Task: estimate the the study of adsorption in BEEF-vdW (on RPBE's structures) result for the (0001) surface of In4Hf9N6 (P-6m2).
Answer: BEEF-vdW ensemble uncertainty in the H adsorption energy 0.10 eV